First-principles data

crystal & space group & functional & remark & result \\
\hline
In$_2$CuNiCo$_2$Ti$_2$ & P$\bar{4}$m2 & DFT (PBEsol) & - & unit cell volume 110.7 Å³; number of atoms in the cell 8; volume per atom 13.84 Å³ \\
zincblende SnC & F$\bar{4}$3m & DFT (PBE) & - & unit cell volume (Z = 4) 131.1 Å³; volume per atom 16.39 Å³ \\
α-FeBiO$_3$ & - & CHGNet 0.3.0 (machine-learned potential) & not the ground state & conventional cell volume (hexagonal axes, 30 atoms) 385.1 Å³ \\
ordered LaSe$_{0.8}$S$_{0.2}$ & I4/mmm & DFT (PBEsol) & - & unit-cell volume (20 atoms) 534.3 Å³; volume per atom 26.72 Å³ \\
strontium calcium scandium selenide SrCa$_2$ScSe$_4$ & P2/m & r²SCAN+rVV10 & - & unit-cell volume (8 atoms) 201.3 Å³; volume per atom 25.16 Å³ \\
magnesium lead titanium oxide MgPbTi$_2$O$_6$ & I4mm & MACE-MPA-0 (machine-learned potential) & - & unit cell volume (20 atoms) 279.2 Å³ \\
RuSi & F-43m & DFT (PBEsol) & - & unit-cell volume 145.3 Å³; number of formula units Z 4 \\
Cs₂NaAsBr₂Cl₄ & I4/mmm & PET-MAD-S 1.6 (machine-learned potential) & - & unit cell volume 617.0 Å³; number of formula units Z 2 \\
strontium niobium oxide SrNb$_2$O$_6$ & P$\bar{3}$1m & SevenNet-l3i5+D3(BJ) (machine-learned potential) & - & unit cell volume (Z = 1) 131.2 Å³ \\
Ho2Ir2Zn & Immm & r2SCAN meta-GGA & - & unit cell volume 195.7 Å³; number of atoms in the cell 10; volume per atom 19.57 Å³ \\
Sb$_6$Al$_2$N$_7$P & Cm & DFT (PBE) & - & unit-cell volume (Z = 2) 551.0 Å³ \\
ScAgGa2 & P4/mmm & DFT (PBEsol) & - & cell volume V (4 atoms) 68.22 Å³ \\
Li2AsTaO6 & R3 & DFT-LDA & - & volume of the conventional unit cell (hexagonal axes, 30 atoms) 300.8 Å³ \\
rhombohedral perovskite AlLaO$_3$ & - & PET-MAD-S 1.6 (machine-learned potential) & - & cell volume V (hexagonal axes) 324.0 Å³; number of formula units Z 6; volume per atom 10.80 Å³ \\
rhombohedral TiBaO$_3$ & R3m & DFT-LDA & - & cell volume (hexagonal axes) 185.9 Å³; number of atoms in the cell 15; volume per atom 12.39 Å³ \\
Ga$_6$AuAg$_2$Ni$_3$Pd$_3$ & R3 & PET-OMat-S (machine-learned potential) & - & unit cell volume (hexagonal axes) 722.2 Å³; number of formula units Z 3 \\